Calculated properties

| Compound | Symmetry | Theory | L* | CIELAB a* | CIE 1976 b* coordinate | CIE 1976 a,b chroma |
|---|---|---|---|---|---|---|
| orthorhombic Ni<sub>2</sub>Mg<sub>5</sub>La | Immm | DFT (r2SCAN) | 84 | -1 | -3 | 3 |
| orthorhombic Pd<sub>4</sub>Mg<sub>4</sub>Sc<sub>3</sub> | Immm | DFT (r2SCAN) | 83 | -1 | 15 | 15 |
| orthorhombic IrTiO<sub>4</sub> | Cmmm | DFT (r2SCAN) | 60 | -4 | -2 | 5 |
| cubic Pd<sub>3</sub>NaO<sub>4</sub> | Pm-3n | DFT (r2SCAN) | 69 | -4 | 5 | 6 |
| monoclinic Ga<sub>4</sub>Y<sub>3</sub>Si<sub>2</sub> | C2/m | DFT (r2SCAN) | 81 | -1 | 8 | 8 |
| tetragonal AuMn<sub>2</sub> | I4/mmm | DFT (r2SCAN) | 74 | -1 | 5 | 5 |
| cubic AlPdRhHf | F-43m | DFT (r2SCAN) | 66 | 4 | -1 | 4 |
| orthorhombic MoTi<sub>2</sub>C<sub>3</sub> | Pnma | DFT (r2SCAN) | 71 | 1 | -5 | 6 |
| trigonal Bi<sub>2</sub>Ti<sub>3</sub>HfAs<sub>2</sub> | P3m1 | DFT (r2SCAN) | 75 | 1 | -5 | 5 |
| trigonal Al<sub>5</sub>Ag | P-3m1 | DFT (r2SCAN) | 94 | 0.00 | -1 | 1 |
| orthorhombic LaSiAs<sub>3</sub> | Pbca | DFT (r2SCAN) | 60 | -1 | -9 | 9 |
| tetragonal In<sub>12</sub>La<sub>3</sub>Ca | P4/mmm | DFT (r2SCAN) | 90 | -2 | 4 | 4 |
| orthorhombic Ga<sub>2</sub>Au<sub>3</sub>Rb | Pnma | DFT (r2SCAN) | 80 | 0.00 | 2 | 2 |
| W2B3 | Imm2 | DFT (r2SCAN) | 78 | 0.00 | 10 | 10 |
| tetragonal AlZn<sub>2</sub>Mg<sub>2</sub> | P4/mbm | DFT (r2SCAN) | 88 | -1 | -4 | 4 |
| cubic SnGa<sub>2</sub> | Fd-3m | DFT (r2SCAN) | 97 | 0.00 | 0.00 | 0.00 |